At the HSE level, cubic LiHfRhPb (F-43m, No. 216) shows a unit cell volume (16 atoms) of 269.6 Å³ and a volume per atom of 16.85 Å³.
According to HSE, TaTiZn4 (Pmmm) has a cell volume (Z = 1) of 91.53 Å³ and a volume per atom of 15.25 Å³.
According to PET-OMat-S (machine-learned potential), hexagonal ZrAu2Al (P63/mmc, No. 194) has a volume of the conventional unit cell of 150.4 Å³, a number of formula units Z of 2 and a volume per atom of 18.80 Å³.
At the GGA-PBEsol level, monoclinic AlGaV2O8 (Cm, No. 8) shows a conventional cell volume of 263.3 Å³ and a number of formula units Z of 2.
According to r²SCAN, KAu2SbSe4 (I-42m) (remark: doubtful: it relaxed to a cell whose proportions differ from the given one's by over 8%) has a unit cell volume (Z = 2) of 456.0 Å³.
At the GGA-PBEsol level, B5N2Sb2As (Cm) shows a unit cell volume (20 atoms) of 230.4 Å³.
At the PET-MAD-S 1.6 (machine-learned potential) level, Fr2NaLiTe2 (P-4m2) shows a cell volume V of 234.8 Å³, a number of atoms in the cell of 6 and a volume per atom of 39.14 Å³.
At the r²SCAN+rVV10 level, orthorhombic BaSrCdAs2 (Cmc21, No. 36) shows a cell volume of 601.2 Å³ and a number of atoms in the cell of 20.
At the GFN1-xTB (tight binding) level, orthorhombic BP (Fmm2, No. 42) shows a cell volume V (8 atoms) of 128.5 Å³.
According to r²SCAN, monoclinic NaCaTi2W2Co4GeAs5 (Pm, No. 6) has a volume of the unit cell (16 atoms) of 274.7 Å³.
At the GGA-PBEsol level, Mn3Co2Ni7 (Pmmm) shows a unit cell volume of 127.7 Å³ and a number of atoms in the cell of 12.
According to DFT-LDA, trigonal ScGe2SbTe5 (P3m1, No. 156) has a cell volume V (Z = 1) of 244.9 Å³ and a volume per atom of 27.21 Å³.
According to DFT-LDA, C15 NdPt2 has a unit cell volume of 446.2 Å³ and a number of formula units Z of 8.
At the SevenNet-l3i5 (machine-learned potential) level, PbAl2ZrO6 (Amm2) shows a unit cell volume of 232.6 Å³, a number of formula units Z of 2 and a volume per atom of 11.63 Å³.
At the r²SCAN level, tetragonal AlSbSiO6 (P42nm, No. 102) shows a volume of the conventional unit cell of 167.9 Å³ and a number of formula units Z of 2.
According to SevenNet-l3i5 (machine-learned potential), orthorhombic VMo2RuCN (Imm2, No. 44) has a volume of the unit cell (Z = 2) of 142.9 Å³.
At the GGA-PBEsol level, RuNi (R-3m) shows a volume of the conventional unit cell (hexagonal axes) of 72.11 Å³ and a number of atoms in the cell of 6.
According to PET-OMat-S (machine-learned potential), cubic Sn2AuIn (Fm-3m, No. 225) has a unit cell volume (Z = 4) of 398.2 Å³.
According to r²SCAN, orthorhombic Dy2CuGa2O7 (Pnnm, No. 58) has a volume of the conventional unit cell of 589.0 Å³ and a number of atoms in the cell of 48.
At the r²SCAN level, orthorhombic Mg5PdAu2 (Pbam, No. 55) shows a volume of the unit cell (Z = 2) of 285.6 Å³.
According to GGA-PBE, rhombohedral CdMgTe2 (R3m, No. 160) has a unit cell volume (hexagonal axes) of 423.6 Å³ and a number of formula units Z of 3.
At the r²SCAN+rVV10 level, Hg2SeS (R3m) shows a volume of the conventional unit cell (hexagonal axes, 12 atoms) of 327.1 Å³.
According to r²SCAN+rVV10, triclinic Mo2Te3 (P-1, No. 2) has a cell volume V of 795.3 Å³ and a number of atoms in the cell of 30.
According to r²SCAN, orthorhombic Lu3TaN4 (Cmmm, No. 65) has a unit cell volume (Z = 2) of 196.8 Å³ and a volume per atom of 12.30 Å³.
At the vdW-DF2 level, rhombohedral Sb2S2Te (R3m, No. 160) shows a cell volume (hexagonal axes, Z = 3) of 457.3 Å³.
According to SevenNet-l3i5 (machine-learned potential), cubic Co8N (Fm-3m, No. 225) has a cell volume V of 375.4 Å³ and a number of formula units Z of 4.
At the GGA-PBEsol level, tetragonal Sc2HfTaRu4 (P4/mmm, No. 123) shows a unit-cell volume of 127.0 Å³ and a number of atoms in the cell of 8.
At the r²SCAN level, Be9Mg2Ga (P-62m) shows a unit cell volume (Z = 1) of 134.1 Å³.
At the GGA-PBEsol level, trigonal In3As2Sb (P31m, No. 157) shows a unit cell volume of 363.4 Å³ and a number of formula units Z of 2.
According to BLYP, tetragonal LiClF (I4/mmm, No. 139) has a unit cell volume of 194.9 Å³ and a number of atoms in the cell of 12.
At the r²SCAN+rVV10 level, monoclinic CoMnPN3 (Cm, No. 8) shows a volume of the unit cell (24 atoms) of 251.5 Å³ and a volume per atom of 10.48 Å³.
According to SevenNet-l3i5 (machine-learned potential), monoclinic Ge6SSe5 (P2/m, No. 10) has a unit-cell volume of 270.1 Å³ and a number of formula units Z of 1.